First-principles data

formula & space group & system & theory & E_b of one added H atom [eV] & excess volume of the cell with one added H atom over the pristine cell [Å^3] & H-induced change in net cell magnetic moment (one atom added) [μB] \\
\hline
ThFe2SiC & Cmcm & interstitial H & r2SCAN & -0.47 & 1.2 & 0.03 \\